YHfPd₆ [No. 123]; r²SCAN; resistivity times mean free path along worst axis: 26.1 ×10⁻¹⁶ Ω m²
Ca₄PtGe₃ [No. 25]; r²SCAN; resistivity times mean free path along worst axis: 70.8 ×10⁻¹⁶ Ω m²